DFT results

| formula | symmetry | method | remark | magnetic moment [μB/formula unit] |
|---|---|---|---|---|
| orthorhombic Cu2LaLuO6 | Pmn2_1 | r²SCAN+U | - | 0.00 |
| orthorhombic F5ORbTiZn | Imma | DFT-HSE06 | - | 0.00 |
| cubic Fe3Mo | Pm-3n | DFT-r2SCAN | - | 5.9 |
| magnetite (Fe3O4) | - | DFT-r2SCAN | - | 4.00 |
| tetragonal AgO2 | P4_2/mnm | DFT-r2SCAN | - | 0.00 |
| hexagonal CrN2Zr | P-6m2 | DFT-HSE06 | another spin order may be lower | 2.2 |
| tetragonal Cu2Li2O9S2 | P4_2 | DFT-r2SCAN | - | 0.00 |
| orthorhombic Co5Fe7Y | Imm2 | DFT-r2SCAN | - | 27.51 |
| ZrVSe2Te2 | Pm | PBE+D3(BJ) | another spin order may be lower | 1.29 |
| tetragonal MgMn2Sc3 | P4/mmm | PBEsol+SOC | another spin order may be lower | 3.01 |
| tetragonal LiSi | I4_1/a | DFT-r2SCAN | - | 0.00 |
| orthorhombic OsW | Pmma | DFT-PBE | - | 0.00 |
| V6CrMn | Amm2 | DFT-r2SCAN | - | 1.7 |
| Na2CoRh4B4 | Fmmm | DFT-r2SCAN | - | 0.00 |
| BaGd2ZnO5 | Pnma | BLYP | - | 0.00 |
| trigonal Co2CuTi3 | P-3m1 | LAK | doubtful; another spin order may be lower | 0.90 |
| Fe2CuAl3 | P4/mmm | DFT (LDA) | - | 0.41 |
| hexagonal Re3Se2Te4 | P-6m2 | rVV10 | another spin order may be lower | 1.73 |
| monoclinic Ba2CoO6Sb | C2/c | PBE+U | - | 0.00 |
| CaAg2GeTe4 | I-42m | DFT-r2SCAN | - | 0.00 |
| Na3VF6 | P21/c | r²SCAN+U | the magnetic order is undecided | 2.0 |
| orthorhombic B8C4Mo4ScTi3V4 | Amm2 | DFT-PBEsol | - | 0.00 |
| hexagonal Co2Pd | P-6m2 | DFT-PBE | another spin order may be lower | 3.83 |
| rhombohedral AlFeLa2O6 | R-3 | r²SCAN+rVV10 | not the ground state | 5.0 |